DFT results

According to DFT-r2SCAN, skutterudite Os4P12Pr (remark: metallic, and in good metals electrons carry most of the heat) has a Pugh's ratio B/G of 1.55, a speed of longitudinal sound waves of 6.62 km/s, a transverse speed of sound of 3.90 km/s, an average sound velocity of 4.32 km/s, a T_Debye of 514 K and a theoretical minimum κL of 1.3 W m⁻¹ K⁻¹.